Calculated properties

Within r2SCAN+U, YMnO3 (space group P21/m) is found to have a hole mass (at 10° from the normal to the bc plane) of 5.5 m_e, a hole mass (along b) of 7.1 m_e and a hole mass (at 10° from c) of 10 m_e.
Within HSE06, La₄Cu₄O₄SeS₃ (space group P4mm) is found to have a theoretical band gap of 2.9 eV.
Within r2SCAN + spin-orbit coupling, electrons in orthorhombic MgSiN2 (space group Pna21) is found to have a Seebeck coefficient at 300 K (doping 1e+18 per cm³) of -363 μV/K, a Seebeck coefficient at 300 K (doping 1e+19 per cm³) of -177 μV/K and a Seebeck coefficient at 300 K (doping 1e+20 per cm³) of -51 μV/K.
ordered PtSe₁.₅S₀.₅ (space group P3̄m1) was studied in r2SCAN+rVV10, where its mean Bader basin volume (Pt) equals 17.4 Å³, its mean Bader basin volume (Se) equals 22.8 Å³ and its mean Bader basin volume (S) equals 20.7 Å³.
Within HSE06, La3Mg2Sb3O14 (space group R-3m) is found to have a theoretical least direct gap of 4.64 eV, a theoretical band gap with spin-orbit coupling of 4.57 eV and a theoretical least direct gap with spin-orbit coupling of 4.57 eV.
Within HSE06, FeSeBr7 (space group Pc) is found to have a theoretical least direct gap of 2.75 eV.
Na₂SrV₄O₁₂ (space group P4/nbm) (at 300 K) was studied in r2SCAN, where its lattice thermal conductivity equals 1.7 W/(m K), its isotopically pure lattice thermal conductivity equals 1.7 W/(m K), its lattice thermal conductivity in 100 nm grains equals 1.5 W/(m K), its lattice thermal diffusivity equals 0.79 mm²/s and its isochoric heat capacity equals 2.12 MJ/(m³ K).
Within r2SCAN, Hf₆ZnAl₂ (space group I4/mmm) is found to have a shear modulus of 55 GPa and a Young's modulus of 143 GPa.
Within r2SCAN+rVV10, KNbO(SeO₃)₂ (space group Cmc2₁) is found to have a mean Bader charge (K) of 0.88 e, a mean Bader charge (Nb) of 2.90 e, a mean Bader charge (Se) of 2.14 e and a mean Bader charge (O) of -1.15 e.
Pd₅AuIn₃ (space group P6₃/mcm) was studied in r2SCAN, where its formation energy equals -0.5 eV/atom.
In2AlGaP2As2 (space group Ima2) was studied in PET-OMat-S (machine-learned potential), where its volume equals 25 Å³/atom.
Within r2SCAN+D3(BJ), a sheet of MgGeO3 (space group P21/m) (1 layer) is found to have a cleavage energy of 0.5 J/m2.
Within r2SCAN+rVV10, ordered ZnTe₀.₅S₀.₅ (space group Pca2₁) is found to have a volume of 23 Å³/atom.
AlPS₄ (space group P4̄2c) was studied in r2SCAN+rVV10, where its density equals 2.15 g/cm³, its energy above competing phases equals -16 meV/atom and its cohesive energy equals 3.94 eV/atom.
VCo (space group I4₁/amd) (double counting: fixed, bands: r2scan, kelvin: 600) was studied in r2SCAN+DMFT at 600 K with a fixed double counting, paramagnetic, where its paramagnet's gap by DMFT equals 0.0 eV and its mass enhancement by DMFT equals 1.30.
Within HSE06, MgMoN₂ (space group P6₃/mmc) is found to have a formation energy of -0.9 eV/atom.
Within r2SCAN+rVV10, Sr₂ZnBiSb (space group Cmc2₁) is found to have a polar well depth upper bound of 40.6 meV/atom and a non-polar reference's energy above the crystal of 40.6 meV/atom.
Within r2SCAN, SrLaPt₂Zn₂ (space group P3̄m1) is found to have a states at Fermi level with spin-orbit coupling of 0.67 per eV per atom.
CsNiPdF₅ (space group Imma) (at 300 K) was studied in r2SCAN+U, where its lattice thermal conductivity equals 1.1 W/(m K), its isotopically pure lattice thermal conductivity equals 1.1 W/(m K), its lattice thermal conductivity in 100 nm grains equals 1.0 W/(m K), its lattice thermal diffusivity equals 0.48 mm²/s, its isochoric heat capacity equals 2.23 MJ/(m³ K) and its heat capacity weighted anharmonic linewidth percent of frequency equals 8.0.
Na₃BiPu₂Se₆ (space group C2/m) was studied in r2SCAN+rVV10, where its electron mass (along b) equals 8.6 m_e and its electron mass (at 13° from the normal to the bc plane) equals 48 m_e.
Within PET-OMat-S (machine-learned potential), KAlPH (space group P6₃mc) is found to have a lowest optical phonon at the zone centre (negative if imaginary) of 74.27 cm⁻¹.
Within r2SCAN + spin-orbit coupling, Na₂LiInF₆ (space group P2₁/c) is found to have a valence spin splitting of 0.00 meV, a valence spin splitting coefficient α of 0.00 eV Å, a conduction spin splitting of 0.00 meV and a conduction spin splitting coefficient α of 0.00 eV Å.
Te₂O₅ (space group P2₁) was studied in r2SCAN (remark: signs depend on the cell's orientation), where its ions' part of the Pockels coefficient (r22) equals 2.60 pm/V, its ions' part of the Pockels coefficient (r43) equals 2.34 pm/V, its ions' part of the Pockels coefficient (r32) equals 2.04 pm/V, its ions' part of the Pockels coefficient (r41) equals -0.48 pm/V, its ions' part of the Pockels coefficient (r63) equals 0.43 pm/V and its ions' part of the Pockels coefficient (r52) equals 0.60 pm/V.
Rb2PdMoS4 (space group Fddd) was studied in r2SCAN+rVV10, where its formation energy equals -1.0 eV/atom.
bromellite (BeO) was studied in PBE0 (remark: the highest polar mode's), where its TO phonon at Γ equals 741 cm⁻¹. When BeO (P63mc) is measured, the zone-centre TO phonon is 682 cm⁻¹ (wurtzite (bromellite), A1).
La2MgMnO6 (space group C2/m) was studied in r2SCAN+U, where its mean spins with what they induce (Mn) equals 3 μB.
Ne (space group P6₃/mmc) (at 8 GPa) was studied in HSE06+D3, where its theoretical smallest direct gap equals 15.98 eV. As measured, Ne (solid, Fm-3m) at ambient pressure has a band gap of 21.4 eV (between occupied and unoccupied single-particle bands).
Within r2SCAN, Y₂CrZnAs₂O₂ (space group P4̄m2) is found to have a spin polarisation of current of 100 %.
Within r2SCAN+rVV10, Cu₅(BO₃)Se (space group R32) (remark: the magnetic order is undecided) is found to have a largest atomic moment of 0.35 μB, a magnetisation of 0.11 T, a size of the spin polarisation at Fermi level of 55 % and a lead of parallel spins over the best other order of 4 meV per magnetic atom.
The 121Sb Mössbauer spectrum of TiRuSb (space group Pnma) was studied in r2SCAN, where its isomer shift against InSb (Sb) equals 2.61 mm/s, its quadrupole coupling (Sb) equals 1.21 mm/s, its field gradient Vzz (Sb) equals -2.76 ×10²¹ V/m² and its field gradient's asymmetry (Sb) equals 0.21.
NbC (space group Cmcm) was studied in HSEsol, where its theoretical band gap equals 0.0 eV. Experiment gives NbC (NaCl type, Fm-3m) a band gap of 0 eV (a metal, no gap).
Within HSE06, the C_O defect in Lu₂WO₆ (space group P2₁2₁2₁) (site 4a at 0.18 0.64 0.82) (remark: further charges may be stable) is found to have a transition level above valence band (+4/+1) of 2.81 eV, a transition level below conduction band (+4/+1) of 2.15 eV, a transition level above valence band (+1/0) of 3.30 eV, a transition level below conduction band (+1/0) of 1.67 eV, a transition level above valence band (0/-2) of 3.38 eV and a transition level below conduction band (0/-2) of 1.58 eV.